Simulation summary

According to r2SCAN+U, Ba16Sc7VMo8O48 (I4/mmm) has a cell volume (160 atoms) of 2189 Å³.
According to LDA, YSi₂ (No. 191) has a cell volume (Z = 1) of 54.45 Å³.
At the LAK level, CsSrBrCl2 (P4mm) shows a cell volume (Z = 1) of 193.7 Å³ and a volume per atom of 38.73 Å³.
At the MS2 level, Zr₃Hf₃Y₄O₁₈ (No. 8) shows a cell volume (56 atoms) of 784.0 Å³.
At the PBEsol level, zinc-blende SnGe shows a cell volume of 228.7 Å³ and a number of formula units Z of 4.
According to PET-OMat-S (machine-learned potential), hexagonal close-packed Lu has a cell volume (2 atoms) of 59.02 Å³ and a volume per atom of 29.51 Å³.
At the r²SCAN level, Sc₃Mn₃Se₈ (No. 166) shows a cell volume (hexagonal axes, 42 atoms) of 1008 Å³.
According to HSE06, RuNi₂Nb₂Ti (No. 139) has a cell volume of 340.4 Å³ and a number of atoms in the cell of 24.
At the PBE level, TiAl (Pnma) shows a cell volume of 130.6 Å³ and a number of formula units Z of 4.
At the PBEsol level, Ti₂CN (No. 123) shows a cell volume of 38.32 Å³ and a number of formula units Z of 1.
At the PBE level, In₂Na₃Cl₅ (No. 12) shows a cell volume (20 atoms) of 544.4 Å³ and a volume per atom of 27.22 Å³.
According to GFN1-xTB (tight binding), Al5Ga3P7Sb (Cm) has a cell volume (32 atoms) of 710.4 Å³.